DFT results

Formula, Space group, Functional, Result
AlC2Hf3 MAX phase, "P6_3/mmc, No. 194", GGA-PBEsol, unit cell volume 179.6 Å³; number of formula units Z 2; volume per atom 14.97 Å³
Zn(OH)2·H2O, "P31c, No. 159", r²SCAN, unit cell volume (48 atoms) 526.6 Å³
Se4Sn3, "R-3m, No. 166", optB86b-vdW, "volume of the conventional unit cell (hexagonal axes, Z = 3) 554.0 Å³"
Cu4Si2Te5S, Cm, r²SCAN, unit cell volume (24 atoms) 586.4 Å³
AlKO2, "P6_3/mmc, No. 194", GGA-PBEsol, unit cell volume 88.82 Å³; number of atoms in the cell 8; volume per atom 11.10 Å³
Re5Si, Cmmm, SevenNet-l3i5 (machine-learned potential), unit cell volume 176.6 Å³; number of formula units Z 2
Ag11O36V12, "Cm, No. 8", r²SCAN, volume of the conventional unit cell 1483 Å³; number of formula units Z 2
BaH(NH2), P21/m, r²SCAN, volume of the conventional unit cell (Z = 2) 126.1 Å³